{"formula": "CaRuSi", "sg": "P4/nmm, #129", "xc": "r2SCAN", "net moment [μB/formula unit]": 0.00}
{"formula": "CuSi₂I₃", "sg": "P-3m1, #164", "xc": "HSE06+D3", "net moment [μB/formula unit]": 0.00}
{"formula": "Li2CdCl4", "sg": "Pbam", "xc": "r²SCAN+rVV10", "net moment [μB/formula unit]": 0.00}
{"formula": "BaZn₃O₄", "sg": "P2/c, #13", "xc": "r²SCAN+rVV10", "net moment [μB/formula unit]": 0.00}
{"formula": "Co₂NiPt", "sg": "P4/mmm, #123", "xc": "r2SCAN", "net moment [μB/formula unit]": 5.14}
{"formula": "SrMnSiO₄", "sg": "P2₁2₁2₁, #19", "xc": "r2SCAN", "net moment [μB/formula unit]": 0.00}
{"formula": "CaIrB", "sg": "Cmce", "xc": "r2SCAN", "net moment [μB/formula unit]": 0.00}
{"formula": "MnFeAl₄", "sg": "P4/mmm, #123", "xc": "r2SCAN", "net moment [μB/formula unit]": 0.00}